crystal & symmetry & system & theory & remark & formation energy [eV] \\
\hline
Nb$_2$CrMn & P4/mmm, No. 123 & V$_\text{Mn}^{0}$, relative to the pure elements, supercell of 32 atoms & MACE-MPA-0 (machine-learned potential) & - & 2.20 \\
BaAl$_4$O$_7$ & Pmn2$_1$, No. 31 & V$_\text{O}^{0}$, 4b position, fractional coordinates (0.13, 0.73, 0.83), oxygen-rich conditions & r2SCAN & - & 6.20 \\
Ta3Ni2 & I4/mmm & neutral Ta vacancy (13-fold site), 25-atom cell, Ta-rich & HSE06 & doubtful: it includes the strain energy of another functional's geometry & 3.78 \\
Ag2HgGeTeSe3 & Cm & neutral Te vacancy, Te-rich & r²SCAN+rVV10 & - & 1.41 \\